{"formula": "AgAu", "sg": "I41/amd", "xc": "DFT (r2SCAN)", "per-atom electron population of the occupied Ag(4d) states": 9.9, "Ag 4d-band center vs. E_F (occupied states) [eV]": -4.63, "per-atom electron population of the occupied Au(5d) states": 9.8, "Au 5d-band center vs. E_F (occupied states) [eV]": -4.29}
{"formula": "C11H12O2", "sg": "P-1", "xc": "r2SCAN+rVV10", "per-atom electron population of the occupied C(2p) states": 2.8, "VBM-referenced center of mass of the occupied C 2p partial DOS [eV]": -4.38, "per-atom electron population of the occupied H(1s) states": 0.7, "VBM-referenced center of mass of the occupied H 1s partial DOS [eV]": -4.95, "per-atom electron population of the occupied O(2p) states": 4.7, "VBM-referenced center of mass of the occupied O 2p partial DOS [eV]": -4.31}
{"formula": "Zr2TiNi4As4", "sg": "Pm", "xc": "DFT (r2SCAN)", "per-atom electron population of the occupied Zr(4d) states": 3.2, "Zr 4d-band center vs. E_F (occupied states) [eV]": -3.12, "per-atom electron population of the occupied Ti(3d) states": 2.9, "Ti 3d-band center vs. E_F (occupied states) [eV]": -2.26, "per-atom electron population of the occupied Ni(3d) states": 8.9, "Ni 3d-band center vs. E_F (occupied states) [eV]": -2.29}
{"formula": "NbCoB", "sg": "Pnma", "xc": "DFT (r2SCAN)", "per-atom electron population of the occupied Nb(4d) states": 4.1, "Nb 4d-band center vs. E_F (occupied states) [eV]": -2.90, "per-atom electron population of the occupied Co(3d) states": 7.8, "Co 3d-band center vs. E_F (occupied states) [eV]": -2.15, "per-atom electron population of the occupied B(2p) states": 2.7, "B 2p-band center vs. E_F (occupied states) [eV]": -3.54}
{"formula": "Bi2Te2O7", "sg": "C2/m", "xc": "DFT (r2SCAN)", "per-atom electron population of the occupied Bi(6s) states": 1.8, "VBM-referenced center of mass of the occupied Bi 6s partial DOS [eV]": -8.49, "per-atom electron population of the occupied Bi(6p) states": 1.4, "VBM-referenced center of mass of the occupied Bi 6p partial DOS [eV]": -3.66, "per-atom electron population of the occupied Te(5s) states": 1.4, "VBM-referenced center of mass of the occupied Te 5s partial DOS [eV]": -8.28}
{"formula": "K3Cu8S6", "sg": "C2/m", "xc": "DFT (r2SCAN)", "per-atom electron population of the occupied K(3p) states": 6.0, "K 3p-band center vs. E_F (occupied states) [eV]": -14.53, "per-atom electron population of the occupied Cu(3d) states": 9.7, "Cu 3d-band center vs. E_F (occupied states) [eV]": -2.46, "per-atom electron population of the occupied S(3p) states": 5.0, "S 3p-band center vs. E_F (occupied states) [eV]": -3.88}
{"formula": "Y2Pt4Zn3Ga", "sg": "P-4m2", "xc": "DFT (r2SCAN)", "per-atom electron population of the occupied Ga(4s) states": 1.3, "Ga 4s-band center vs. E_F (occupied states) [eV]": -6.92, "per-atom electron population of the occupied Ga(4p) states": 2.5, "Ga 4p-band center vs. E_F (occupied states) [eV]": -3.74}
{"formula": "C15H12Br2N2O3", "sg": "Cc", "xc": "r2SCAN+rVV10", "per-atom electron population of the occupied N(2p) states": 3.3, "VBM-referenced center of mass of the occupied N 2p partial DOS [eV]": -5.53, "per-atom electron population of the occupied Br(4p) states": 5.0, "VBM-referenced center of mass of the occupied Br 4p partial DOS [eV]": -2.62}
{"formula": "Li2CaThTe4", "sg": "P2/m", "xc": "r2SCAN+rVV10", "per-atom electron population of the occupied Th(6d) states": 2.4, "per-atom electron population of the occupied Th(5f) states": 0.6, "VBM-referenced center of mass of the occupied Th 5f partial DOS [eV]": -1.08, "per-atom electron population of the occupied Te(5s) states": 1.7, "VBM-referenced center of mass of the occupied Te 5s partial DOS [eV]": -10.07, "per-atom electron population of the occupied Te(5p) states": 4.9}
{"formula": "CaLa2Pd4Ga3", "sg": "P-4m2", "xc": "DFT (r2SCAN)", "per-atom electron population of the occupied Ga(4s) states": 1.3, "Ga 4s-band center vs. E_F (occupied states) [eV]": -6.46, "per-atom electron population of the occupied Ga(4p) states": 2.3, "Ga 4p-band center vs. E_F (occupied states) [eV]": -2.34}
{"formula": "WMo2Te6", "sg": "P-6m2", "xc": "r2SCAN+rVV10", "per-atom electron population of the occupied W(5d) states": 5.2, "VBM-referenced center of mass of the occupied W 5d partial DOS [eV]": -2.40, "per-atom electron population of the occupied Mo(4d) states": 5.4, "VBM-referenced center of mass of the occupied Mo 4d partial DOS [eV]": -2.32, "per-atom electron population of the occupied Te(5s) states": 1.8, "VBM-referenced center of mass of the occupied Te 5s partial DOS [eV]": -11.35}
{"formula": "IrNb3Te6", "sg": "P6322", "xc": "DFT (r2SCAN)", "per-atom electron population of the occupied Ir(5d) states": 8.1, "Ir 5d-band center vs. E_F (occupied states) [eV]": -3.36, "per-atom electron population of the occupied Nb(4d) states": 4.4, "Nb 4d-band center vs. E_F (occupied states) [eV]": -2.61, "per-atom electron population of the occupied Te(5s) states": 1.7, "Te 5s-band center vs. E_F (occupied states) [eV]": -12.16}
{"formula": "PdSO3", "sg": "C2/m", "xc": "r2SCAN+rVV10", "per-atom electron population of the occupied Pd(4d) states": 8.6, "VBM-referenced center of mass of the occupied Pd 4d partial DOS [eV]": -2.03, "per-atom electron population of the occupied S(3p) states": 2.1, "VBM-referenced center of mass of the occupied S 3p partial DOS [eV]": -6.25, "per-atom electron population of the occupied O(2p) states": 4.8, "VBM-referenced center of mass of the occupied O 2p partial DOS [eV]": -5.03}
{"formula": "C8H11ClCuN2O3S", "sg": "P-1", "xc": "r2SCAN+rVV10", "per-atom electron population of the occupied C(2p) states": 2.9, "VBM-referenced center of mass of the occupied C 2p partial DOS [eV]": -5.40, "per-atom electron population of the occupied O(2p) states": 4.9, "VBM-referenced center of mass of the occupied O 2p partial DOS [eV]": -3.51, "per-atom electron population of the occupied S(3p) states": 1.4, "VBM-referenced center of mass of the occupied S 3p partial DOS [eV]": -6.83}
{"formula": "SrAgZn2Sn", "sg": "Imm2", "xc": "DFT (r2SCAN)", "per-atom electron population of the occupied Sn(5p) states": 3.9, "Sn 5p-band center vs. E_F (occupied states) [eV]": -2.28}
{"formula": "Mg(H2PO4)2·4H2O", "sg": "P-1", "xc": "r2SCAN+rVV10", "per-atom electron population of the occupied H(1s) states": 0.4, "VBM-referenced center of mass of the occupied H 1s partial DOS [eV]": -6.44, "per-atom electron population of the occupied P(3p) states": 1.1, "VBM-referenced center of mass of the occupied P 3p partial DOS [eV]": -5.01, "per-atom electron population of the occupied O(2p) states": 5.1, "VBM-referenced center of mass of the occupied O 2p partial DOS [eV]": -2.84}
{"formula": "Ba2AgGaS4", "sg": "P21/c", "xc": "r2SCAN+rVV10", "per-atom electron population of the occupied Ga(4p) states": 1.8, "per-atom electron population of the occupied S(3p) states": 5.1, "VBM-referenced center of mass of the occupied S 3p partial DOS [eV]": -1.95}
{"formula": "SrMgSn", "sg": "P4/nmm", "xc": "DFT (r2SCAN)", "per-atom electron population of the occupied Sn(5s) states": 1.7, "Sn 5s-band center vs. E_F (occupied states) [eV]": -7.43, "per-atom electron population of the occupied Sn(5p) states": 4.5, "Sn 5p-band center vs. E_F (occupied states) [eV]": -2.01}
{"formula": "C14H24N6O12S2Zn", "sg": "P-1", "xc": "r2SCAN+rVV10", "per-atom electron population of the occupied C(2p) states": 2.3, "VBM-referenced center of mass of the occupied C 2p partial DOS [eV]": -6.25, "per-atom electron population of the occupied O(2p) states": 4.8, "VBM-referenced center of mass of the occupied O 2p partial DOS [eV]": -4.28, "per-atom electron population of the occupied S(3p) states": 2.7, "VBM-referenced center of mass of the occupied S 3p partial DOS [eV]": -5.31}
{"formula": "Ru2HfIn", "sg": "Fm-3m", "xc": "DFT (r2SCAN)", "per-atom electron population of the occupied In(5p) states": 2.1, "In 5p-band center vs. E_F (occupied states) [eV]": -2.99}
{"formula": "Tb5Si3C", "sg": "P63/mcm", "xc": "DFT (r2SCAN)", "per-atom electron population of the occupied Tb(5d) states": 2.0, "per-atom electron population of the occupied Si(3p) states": 3.1, "Si 3p-band center vs. E_F (occupied states) [eV]": -1.68, "per-atom electron population of the occupied C(2p) states": 3.2, "C 2p-band center vs. E_F (occupied states) [eV]": -1.62}
{"formula": "Ra2MnZn2As2O2", "sg": "I4/mmm", "xc": "DFT (r2SCAN)", "per-atom electron population of the occupied As(4p) states": 4.7, "As 4p-band center vs. E_F (occupied states) [eV]": -3.38, "per-atom electron population of the occupied O(2p) states": 5.2, "O 2p-band center vs. E_F (occupied states) [eV]": -4.26}
{"formula": "K7BaY2B15O30", "sg": "R32", "xc": "DFT (r2SCAN)", "per-atom electron population of the occupied K(3p) states": 6.0, "VBM-referenced center of mass of the occupied K 3p partial DOS [eV]": -11.25, "per-atom electron population of the occupied Ba(5p) states": 5.9, "VBM-referenced center of mass of the occupied Ba 5p partial DOS [eV]": -10.11, "per-atom electron population of the occupied Y(4d) states": 1.1, "VBM-referenced center of mass of the occupied Y 4d partial DOS [eV]": -2.53}
{"formula": "CsKVS3", "sg": "C2/m", "xc": "r2SCAN+rVV10", "per-atom electron population of the occupied S(3p) states": 4.8, "VBM-referenced center of mass of the occupied S 3p partial DOS [eV]": -2.83}